DFT results

[r2SCAN+rVV10] orthorhombic AgRuO3 (space group Pmmm): unit cell volume (Z = 1) = 58.99 Å³, volume per atom = 11.80 Å³
[DFT-r2SCAN] trigonal PbGe5O12 (space group P-31m): unit cell volume (18 atoms) = 178.7 Å³
[DFT-r2SCAN] orthorhombic distrontium copper trioxide (Sr2CuO3) (space group Immm): conventional cell volume = 173.6 Å³, number of formula units Z = 2
[DFT-PBE] tetragonal AlCu2Ta (space group P4mm): cell volume V = 56.94 Å³, number of formula units Z = 1